Simulation summary

Compound; Space group; Method; Result
triclinic C₁₃H₁₈BrNO₂; #2; r²SCAN+rVV10; "electric field gradient (EFG) V_zz at nitrogen nuclei 2.90 ×10²¹ V/m²; quadrupole asymmetry parameter for nitrogen 0.55; abs(C_Q) for N 1.43 MHz; highest nuclear quadrupole resonance frequency of nitrogen 1.27 MHz; electric field gradient (EFG) V_zz at bromine nuclei 74.4 ×10²¹ V/m²; quadrupole asymmetry parameter for bromine 0.09"
orthorhombic Ba₂GaSi; #38; DFT-r2SCAN; "G 18.4 GPa; modulus of elasticity in tension 45.4 GPa; Poisson's ratio ν 0.23; density ρ 4.59 g/cm³; bulk modulus B 27.6 GPa; universal anisotropy factor A_U 1.0"